{"compound": "BaPd6As4", "space_group": "P-6m2", "method": "r²SCAN", "Pd–As nearest-neighbor distance [Å]": 2.54, "Ba–As nearest-neighbor distance [Å]": 3.23}
{"compound": "Sr4CmTi5O15", "space_group": "C2/m", "method": "r2SCAN+U", "free-carrier plasma frequency [eV]": 1.82, "root-mean-square Fermi velocity [×10⁵ m/s]": 3.21, "electrical resistivity times electron MFP [×10⁻¹⁶ Ω m²]": 50.4, "lowest plasma frequency ωp [eV]": 1.76, "ωp,max [eV]": 1.90, "product of bulk resistivity and mean free path (ρ0λ) along the optimal axis [×10⁻¹⁶ Ω m²]": 46.9}
{"compound": "Y4NiSe2S", "space_group": "P2/m", "method": "r²SCAN", "average volume of yttrium atoms by Bader partitioning [Å^3]": 16.0, "average volume of nickel atoms by Bader partitioning [Å^3]": 29.1, "average volume of selenium atoms by Bader partitioning [Å^3]": 31.8, "average volume of sulfur atoms by Bader partitioning [Å^3]": 27.6}
{"compound": "C13H8N4O", "space_group": "P-1", "method": "r2SCAN+rVV10", "effective mass mn* for electrons 10° away from [111] [mₑ]": 1.4, "electron effective mass at 28° from the a axis [mₑ]": 2.5, "electron effective mass me* (14° off the b-axis) [mₑ]": 15}